Cd4Al6O12Te (space group I-43m) was studied in r2SCAN, where its average on-site force constant of Cd equals 128 N/m, its average on-site force constant of Al equals 464 N/m, its average on-site force constant of O equals 284 N/m and its average on-site force constant of Te equals 109 N/m.

MoPO4 (space group #63) was studied in r²SCAN+U, where its average on-site force constant of Mo equals 355 N/m, its average on-site force constant of P equals 1004 N/m and its average on-site force constant of O equals 356 N/m.

Within r²SCAN+rVV10, BiSnBS4 (space group #4) is found to have an average on-site force constant of Bi of 122 N/m, an average on-site force constant of Sn of 73 N/m, an average on-site force constant of B of 313 N/m and an average on-site force constant of S of 151 N/m.

LiBrO4·3H2O (space group #186) was studied in r²SCAN+rVV10, where its average on-site force constant of Li equals 60 N/m, its average on-site force constant of H equals 284 N/m, its average on-site force constant of Br equals 1023 N/m and its average on-site force constant of O equals 396 N/m.

PbIn2S4 (space group #62) was studied in r2SCAN, where its average on-site force constant of Pb equals 46 N/m, its average on-site force constant of In equals 111 N/m and its average on-site force constant of S equals 98 N/m.

LaMg2Ni9 (space group #166) was studied in r2SCAN, where its average on-site force constant of La equals 115 N/m, its average on-site force constant of Mg equals 77 N/m and its average on-site force constant of Ni equals 129 N/m.

Within r²SCAN+rVV10, RbUBr6 (space group #148) is found to have an average on-site force constant of Rb of 11 N/m, an average on-site force constant of U of 294 N/m and an average on-site force constant of Br of 64 N/m.

Ba2GeTe5 (space group Cm) was studied in r²SCAN+rVV10, where its average on-site force constant of Ba equals 38 N/m, its average on-site force constant of Ge equals 152 N/m and its average on-site force constant of Te equals 75 N/m.